With r²SCAN+rVV10 with dielectric-dependent hybrid r²SCAN band edges, we obtain for P-4m2 CdZnTe2(112) [zincblende (110)] on F-43m ZnTe(110) (remark: not checked against measurements) a valence offset (film less substrate) of 0.01 eV and a conduction offset (film less substrate) of -0.48 eV.
With HSE06, we obtain for I-42d CdSnP2(101) with an I-42d ZnSnAs2(101) overlayer, coincidence cell 3 (remark: not checked against measurements) a valence offset (film less substrate) of 0.43 eV and a conduction offset (film less substrate) of -0.11 eV.
With r²SCAN+rVV10 with HSE06 band edges, we obtain for I-42d CuAlSe2(110) with a P2_1/c Pb2O3(100) overlayer a valence offset (film less substrate) of -1.19 eV and a conduction offset (film less substrate) of -1.51 eV.
Calculations on F-43m AlAs(110) with an I-4 ZnGa2Te4(100) overlayer with r²SCAN+rVV10 with HSE06 band edges yield a valence offset (film less substrate) of 0.397 eV and a conduction offset (film less substrate) of -0.0438 eV.
With r²SCAN+rVV10 with HSE06 band edges, we obtain for P-4m2 AlInP2(100) [zincblende (110)] on Fm-3m PbS(100) a valence offset (film less substrate) of -0.486 eV and a conduction offset (film less substrate) of 1.26 eV.
With r²SCAN+rVV10 with HSE06 band edges, we obtain for R-3m Bi2Se3(0001) with a Cmce P(010) overlayer a valence offset (film less substrate) of 1.08 eV.
Calculations on P21/m V2O5(001) on R-3m KLaS2(0001) with r²SCAN+rVV10 with HSE06 band edges yield a valence offset (film less substrate) of -2.16 eV and a conduction offset (film less substrate) of -2.77 eV.
Calculations on Fm-3m Mg2Sn(110) with a F-43m GaSb(110) overlayer, coincidence cell 3 with r²SCAN+rVV10 with HSE06 band edges yield a valence offset (film less substrate) of -0.234 eV and a conduction offset (film less substrate) of 0.339 eV.
With r²SCAN+rVV10 with HSE06 band edges, we obtain for Pm-3m KMnF3(110) with a Pna2_1 BiInO3(010) overlayer a valence offset (film less substrate) of -0.26 eV.
Calculations on P-3m1 La2O3(0001) with a P2_12_12_1 Rb2S5(001) overlayer with r²SCAN+rVV10 with HSE06 band edges yield a valence offset (film less substrate) of 0.63 eV and a conduction offset (film less substrate) of -1.88 eV.
With r²SCAN+rVV10 with HSE06 band edges, we obtain for P6_3/m Ba4Ta2O9(0001) with a P-3m1 MgCl2(0001) overlayer a valence offset (film less substrate) of -4.47 eV and a conduction offset (film less substrate) of -3.07 eV.
Calculations on F-43m AlP(111)A with a F-43m GaAs(111)B overlayer, coincidence cell 3 with HSE06 (remark: not checked against measurements) yield a valence offset (film less substrate) of 1.19 eV.
With r²SCAN+rVV10 with HSE06 band edges, we obtain for R-3m RbLaO2(10-14) with a C2/m As2Te3(001) overlayer a valence offset (film less substrate) of 1.40 eV and a conduction offset (film less substrate) of -2.68 eV.
Calculations on Fd-3m Ge(100) with an I-4 ZnAl2Se4(100) overlayer with r²SCAN+rVV10 with HSE06 band edges yield a valence offset (film less substrate) of -1.66 eV and a conduction offset (film less substrate) of 0.90 eV.
With r²SCAN+rVV10 with HSE06 band edges, we obtain for I-4 Cu2ZnSnS4(001) with a P4/nmm TmOI(001) overlayer, coincidence cell 2 (remark: 4f levels left out) a valence offset (film less substrate) of -1.58 eV and a conduction offset (film less substrate) of 1.10 eV.
With r²SCAN+rVV10 with HSE06 band edges, we obtain for P6_3mc BeO(11-20) with a R3m Ga3PO7(11-20) overlayer a valence offset (film less substrate) of -0.16 eV and a conduction offset (film less substrate) of -4.29 eV.
Calculations on R-3c Al2O3(01-12) with a F-43m BAs(110) overlayer with r²SCAN+rVV10 with HSE06 band edges yield a valence offset (film less substrate) of 4.72 eV and a conduction offset (film less substrate) of -1.72 eV.
With r²SCAN+rVV10 with HSE06 band edges, we obtain for Fm-3m CeO2(110) on Fm-3m Rb2Se(110) a valence offset (film less substrate) of -1.54 eV and a conduction offset (film less substrate) of -0.696 eV.
Calculations on P-3m1 Ge2Sb2Te5(0001) with a P6_3/mmc GaS(0001) overlayer with r²SCAN+rVV10 with HSE06 band edges yield a valence offset (film less substrate) of -1.45 eV and a conduction offset (film less substrate) of 0.496 eV.
With r²SCAN+rVV10 with HSE06 band edges, we obtain for P4_2/nmc ZrO2(100) with a P-4m2 AlInAs2(100) [zincblende (110)] overlayer a valence offset (film less substrate) of 3.96 eV and a conduction offset (film less substrate) of -0.33 eV.
Calculations on P4/nmm Ba2OTe(001) with a F-43m AlP(110) overlayer with r²SCAN+rVV10 with HSE06 band edges yield a valence offset (film less substrate) of -0.816 eV and a conduction offset (film less substrate) of -0.966 eV.
Calculations on Fm-3m NaF(100) with a F-43m YPtSb(100) overlayer with r²SCAN+rVV10 with HSE06 band edges yield a valence offset (film less substrate) of 6.50 eV and a conduction offset (film less substrate) of -1.70 eV.
Calculations on P6_3/mmc MnTe(10-12) with a Fm-3m MgS(100) overlayer with r²SCAN+rVV10 with HSE06 band edges yield a valence offset (film less substrate) of -2.22 eV and a conduction offset (film less substrate) of 0.554 eV.
Calculations on F-43m BeSe(110) with a F-43m CuCl(110) overlayer with r²SCAN+rVV10 (remark: this method missed its lab check) yield a valence offset (film less substrate) of 0.72 eV and a conduction offset (film less substrate) of -1.33 eV.
With r²SCAN+rVV10 with HSE06 band edges, we obtain for P2/c NiWO4(120) on Pmmn CrSBr(001) a valence offset (film less substrate) of -0.78 eV and a conduction offset (film less substrate) of 1.38 eV.
With r²SCAN+rVV10, we obtain for I-42d AgAlTe2(110) on F-43m ZnTe(110) (remark: not checked against measurements) a valence offset (film less substrate) of 0.03 eV and a conduction offset (film less substrate) of 0.03 eV.
With r²SCAN+rVV10 with HSE06 band edges, we obtain for P312 SrGeTeO6(11-20) with a P4_2/mnm GeO2(101) overlayer, coincidence cell 2 a valence offset (film less substrate) of 1.13 eV and a conduction offset (film less substrate) of -0.371 eV.
Calculations on P6_3/mmc GaSe(0001) with a Fm-3m K2O(111) overlayer with r²SCAN+rVV10 with HSE06 band edges yield a valence offset (film less substrate) of 0.977 eV and a conduction offset (film less substrate) of 2.40 eV.
With r²SCAN+rVV10 with HSE06 band edges, we obtain for F-43m InAs(110) with a R-3m KErS2(10-14) overlayer (remark: 4f levels left out) a valence offset (film less substrate) of -1.29 eV and a conduction offset (film less substrate) of 1.61 eV.
Calculations on I-42d CuAlS2(101) with a R-3m SrZrN2(10-14) overlayer with r²SCAN+rVV10 with HSE06 band edges yield a valence offset (film less substrate) of 0.95 eV and a conduction offset (film less substrate) of -1.04 eV.
Calculations on R-3m CdCN2(01-12) with a Pca2_1 HfO2(110) overlayer with r²SCAN+rVV10 with HSE06 band edges yield a valence offset (film less substrate) of -1.39 eV and a conduction offset (film less substrate) of 1.05 eV.
Calculations on I-42d AgInSe2(110) on Fm-3m SrCl2(110) with r²SCAN+rVV10 with HSE06 band edges yield a valence offset (film less substrate) of 2.61 eV and a conduction offset (film less substrate) of -3.16 eV.